Calculated properties

Task: estimate the r²SCAN result for Nb3Ru (Cmcm).
Answer: colour parameter L* 86, a* value 0.00, CIE b* 4 and CIELAB chroma C* 4

Q: What does r²SCAN give for Ag2Ca2Cu15 (R-3m)?
A: The colour parameter L* is 83, the a* value is 6, the CIE b* is 5 and the CIELAB chroma C* is 8.

Task: estimate the r²SCAN result for Cu2PPt2 (Ccc2).
Answer: colour parameter L* 74, a* value -1, CIE b* 0.00 and CIELAB chroma C* 1

Q: What does r²SCAN give for Ag2Sc3Zn4 (C2/m)?
A: The colour parameter L* is 77, the a* value is 4, the CIE b* is 3 and the CIELAB chroma C* is 5.

Task: estimate the r²SCAN result for RuZn3Zr2 (R-3m).
Answer: colour parameter L* 80, a* value -1, CIE b* 2 and CIELAB chroma C* 3

Task: estimate the r²SCAN result for AgMg2Ni2Zn5 (P4/mbm).
Answer: colour parameter L* 82, a* value 5, CIE b* -2 and CIELAB chroma C* 6

Q: What does r²SCAN give for CuAgZn2 (P4/mmm)?
A: The colour parameter L* is 84, the a* value is 2, the CIE b* is 4 and the CIELAB chroma C* is 4.

Task: estimate the r²SCAN result for In9SrZn3 (C2/m).
Answer: colour parameter L* 93, a* value 0.00, CIE b* -1 and CIELAB chroma C* 1